Calculated properties

Formula; Space group; Method; Volume of the unit cell (Z = 2) [Å³]; Volume per atom [Å³]
Pt₂AgSe₃; P-3m1, #164; r2SCAN meta-GGA; 250.3; 20.86